Task: estimate the r²SCAN result for tetragonal Rh₃InAl₂ in P4/mmm.
Answer: absorption cross section per unit volume of a small sphere in water from 400 to 700 nm 18 μm²/μm³ and absorption cross section per unit volume of a small sphere in water from 700 to 1350 nm 6.5 μm²/μm³

Q: What does r²SCAN give for tetragonal La₂ScZrO in P4/mmm?
A: The absorption cross section per unit volume of a small sphere in water from 400 to 700 nm is 18 μm²/μm³ and the absorption cross section per unit volume of a small sphere in water from 700 to 1350 nm is 4.3 μm²/μm³.

Q: What does r²SCAN+rVV10 give for Ca5Sb3O in I4/mcm?
A: The absorption cross section per unit volume of a small sphere in water from 400 to 700 nm is 6.4 μm²/μm³ and the absorption cross section per unit volume of a small sphere in water from 700 to 1350 nm is 2.9 μm²/μm³.

Task: estimate the r²SCAN+rVV10 result for Ba2YS3 in P-3m1.
Answer: absorption cross section per unit volume of a small sphere in water from 400 to 700 nm 2.7 μm²/μm³ and absorption cross section per unit volume of a small sphere in water from 700 to 1350 nm 33 μm²/μm³

Q: What does r²SCAN give for tetragonal LaNiRhGaP in P4/nmm?
A: The absorption cross section per unit volume of a small sphere in water from 400 to 700 nm is 18 μm²/μm³ and the absorption cross section per unit volume of a small sphere in water from 700 to 1350 nm is 5.9 μm²/μm³.

Q: What does r²SCAN+rVV10 give for rhombohedral La₈SbP₃Te₄ in R3̄m?
A: The absorption cross section per unit volume of a small sphere in water from 400 to 700 nm is 8.0 μm²/μm³ and the absorption cross section per unit volume of a small sphere in water from 700 to 1350 nm is 16 μm²/μm³.

Task: estimate the r²SCAN result for tetragonal SrRh₂InGe in P4/nmm.
Answer: absorption cross section per unit volume of a small sphere in water from 400 to 700 nm 22 μm²/μm³ and absorption cross section per unit volume of a small sphere in water from 700 to 1350 nm 5.0 μm²/μm³

Q: What does r²SCAN give for TaNbC in Pnma?
A: The absorption cross section per unit volume of a small sphere in water from 400 to 700 nm is 12 μm²/μm³ and the absorption cross section per unit volume of a small sphere in water from 700 to 1350 nm is 4.1 μm²/μm³.

Q: What does r²SCAN give for La5PtGe2 in Pbam?
A: The absorption cross section per unit volume of a small sphere in water from 400 to 700 nm is 19 μm²/μm³ and the absorption cross section per unit volume of a small sphere in water from 700 to 1350 nm is 5.2 μm²/μm³.

Q: What does r²SCAN give for tetragonal ZrRh₂Zn in P4/mmm?
A: The absorption cross section per unit volume of a small sphere in water from 400 to 700 nm is 8.9 μm²/μm³ and the absorption cross section per unit volume of a small sphere in water from 700 to 1350 nm is 2.7 μm²/μm³.

Q: What does r²SCAN give for orthorhombic Sr₃Zn₃In in Cmcm?
A: The absorption cross section per unit volume of a small sphere in water from 400 to 700 nm is 28 μm²/μm³ and the absorption cross section per unit volume of a small sphere in water from 700 to 1350 nm is 5.0 μm²/μm³.

Task: estimate the r²SCAN result for monoclinic In₅Al in Cm.
Answer: absorption cross section per unit volume of a small sphere in water from 400 to 700 nm 4.2 μm²/μm³ and absorption cross section per unit volume of a small sphere in water from 700 to 1350 nm 1.2 μm²/μm³

Task: estimate the r²SCAN+rVV10 result for monoclinic tantalum disulfide (TaS₂) in C2/m.
Answer: absorption cross section per unit volume of a small sphere in water from 400 to 700 nm 25 μm²/μm³ and absorption cross section per unit volume of a small sphere in water from 700 to 1350 nm 5.7 μm²/μm³

Task: estimate the r²SCAN result for YPdZn in Pnma.
Answer: absorption cross section per unit volume of a small sphere in water from 400 to 700 nm 23 μm²/μm³ and absorption cross section per unit volume of a small sphere in water from 700 to 1350 nm 4.7 μm²/μm³

Q: What does r²SCAN give for Y2Au2In in P4/mbm?
A: The absorption cross section per unit volume of a small sphere in water from 400 to 700 nm is 20 μm²/μm³ and the absorption cross section per unit volume of a small sphere in water from 700 to 1350 nm is 4.5 μm²/μm³.

Task: estimate the r²SCAN result for ReBe2 in P63/mmc.
Answer: absorption cross section per unit volume of a small sphere in water from 400 to 700 nm 13 μm²/μm³ and absorption cross section per unit volume of a small sphere in water from 700 to 1350 nm 4.3 μm²/μm³

Q: What does r²SCAN give for hexagonal Ca₃Mg₂Au₃ in P6₃/mcm?
A: The absorption cross section per unit volume of a small sphere in water from 400 to 700 nm is 34 μm²/μm³ and the absorption cross section per unit volume of a small sphere in water from 700 to 1350 nm is 4.6 μm²/μm³.

Task: estimate the r²SCAN result for tetragonal Y₂MgRu₂ in P4/mbm.
Answer: absorption cross section per unit volume of a small sphere in water from 400 to 700 nm 12 μm²/μm³ and absorption cross section per unit volume of a small sphere in water from 700 to 1350 nm 4.1 μm²/μm³

Q: What does r²SCAN give for orthorhombic BaPd₅Au₇ in Imm2?
A: The absorption cross section per unit volume of a small sphere in water from 400 to 700 nm is 21 μm²/μm³ and the absorption cross section per unit volume of a small sphere in water from 700 to 1350 nm is 6.2 μm²/μm³.

Task: estimate the r²SCAN result for tetragonal La₃Pd₁₂Ga in P4/mmm.
Answer: absorption cross section per unit volume of a small sphere in water from 400 to 700 nm 11 μm²/μm³ and absorption cross section per unit volume of a small sphere in water from 700 to 1350 nm 5.3 μm²/μm³

Task: estimate the r²SCAN result for trigonal Sr₂Ir₁₂Si₇ in P3̄.
Answer: absorption cross section per unit volume of a small sphere in water from 400 to 700 nm 14 μm²/μm³ and absorption cross section per unit volume of a small sphere in water from 700 to 1350 nm 4.2 μm²/μm³

Task: estimate the r²SCAN result for Ta2Pd9Zn in P4/mmm.
Answer: absorption cross section per unit volume of a small sphere in water from 400 to 700 nm 8.5 μm²/μm³ and absorption cross section per unit volume of a small sphere in water from 700 to 1350 nm 2.1 μm²/μm³

Task: estimate the r²SCAN result for tetragonal YPd₂In₂ in P4/nmm.
Answer: absorption cross section per unit volume of a small sphere in water from 400 to 700 nm 24 μm²/μm³ and absorption cross section per unit volume of a small sphere in water from 700 to 1350 nm 4.9 μm²/μm³

Task: estimate the r²SCAN result for tetragonal HfTi₃As₂ in I4mm.
Answer: absorption cross section per unit volume of a small sphere in water from 400 to 700 nm 17 μm²/μm³ and absorption cross section per unit volume of a small sphere in water from 700 to 1350 nm 5.0 μm²/μm³